First-principles data

compound & symmetry & method & result \\
\hline
Pb$_2$SeTe & I$\bar{4}$2d & PBEsol & unit cell volume 682.4 Å³; number of formula units Z 4; volume per atom 42.65 Å³ \\
LaVOSe2 & C2/m & r2SCAN & unit cell volume (20 atoms) 388.0 Å³ \\
Ti$_3$AlC & Pm$\bar{3}$m & LDA & unit cell volume (5 atoms) 69.23 Å³; volume per atom 13.85 Å³ \\
Mn$_2$Ga$_3$Se$_6$ & C2/m & r²SCAN+rVV10 & unit cell volume (Z = 4) 1071 Å³ \\
MgBe$_2$N$_2$ & P$\bar{3}$m1 & PBEsol+D3 & unit cell volume 37.61 Å³; number of atoms in the cell 5 \\
AuZn$_5$ & P$\bar{6}$2m & r²SCAN+rVV10 & unit cell volume (Z = 1) 85.72 Å³ \\
GaB & P-1 & r2SCAN & unit cell volume (24 atoms) 304.8 Å³ \\
wurtzite aluminium arsenide & P6$_3$mc & PBEsol & unit cell volume (Z = 2) 91.58 Å³ \\